{"compound": "Pt₅Ga₃/AlN (0001)", "method": "r2SCAN", "specific interface energy γ_i [J/m^2]": 1.57}
{"compound": "strontium silver arsenide (SrAg₄As₂)", "space_group": "P4₂/mnm", "method": "r2SCAN", "avg. Bader vol. (Sr) [Å³]": 19.1, "avg. Bader vol. (Ag) [Å³]": 19.2, "avg. Bader vol. (As) [Å³]": 24.3}
{"compound": "Mg-Zr-Ir-In compound MgZrIrIn", "space_group": "F4̄3m", "method": "r2SCAN", "electron effective mass m* [m_0]": 1.06}
{"compound": "Pd5Ga", "space_group": "C2/m", "method": "r2SCAN", "shortest Pd–Ga distance [Å]": 2.59, "nearest-neighbour spacing d(Pd–Pd) [Å]": 2.70}
{"compound": "Tl3Rh3NpS8", "space_group": "R-3m", "method": "HSE06", "theoretical band gap [eV]": 0.40}
{"compound": "InSbO₄ (indium antimonate)", "space_group": "P2₁/c", "system": "Ni at the In position", "method": "r²SCAN with HSE06 band edges", "number of unpaired electrons in the +1 charge state": 0.00, "number of unpaired electrons in the 0 charge state": 1, "number of unpaired electrons in the -1 charge state": 2}
{"compound": "Zr(H₂PO₄)(PO₄)·2H₂O", "space_group": "P2₁", "method": "r²SCAN+rVV10", "number of electrons in occupied 2p states per O atom": 5.0, "DOS-weighted average of E − E_VBM over occupied O 2p states [eV]": -2.92}
{"compound": "Y2MgVO6", "space_group": "C2/m", "method": "r²SCAN+U", "theoretical direct band gap [eV]": 1.38}